Calculated properties

Q: What does vdW-DF2 give for Pd3C (space group P6322, hexagonal)?
A: The cell volume V (Z = 2) is 117.3 Å³.

Q: What does r²SCAN give for Cu3SiO5 (space group Pmn21, orthorhombic)?
A: The unit cell volume (18 atoms) is 193.5 Å³.

Task: estimate the r²SCAN result for InTi2 (space group I4/mmm, tetragonal).
Answer: volume of the conventional unit cell (Z = 2) 112.6 Å³

Task: estimate the r²SCAN result for GaAlS2Se (space group Cm).
Answer: volume of the conventional unit cell (Z = 2) 231.4 Å³ and volume per atom 23.14 Å³

Task: estimate the r2SCAN+rVV10 result for NaNi2TeO6 (space group Ama2).
Answer: volume of the unit cell (40 atoms) 506.8 Å³

Task: estimate the PET-OMat-S (machine-learned potential) result for Mg6S3SeTe2 (space group P3m1, trigonal).
Answer: conventional cell volume (12 atoms) 326.6 Å³

Task: estimate the HSEsol result for ZnHg3Se4 (space group P-43m, cubic).
Answer: unit cell volume 213.8 Å³ and number of formula units Z 1

Task: estimate the r²SCAN result for FeCoAl2 (space group P4/mmm).
Answer: unit cell volume 46.92 Å³, number of formula units Z 1 and volume per atom 11.73 Å³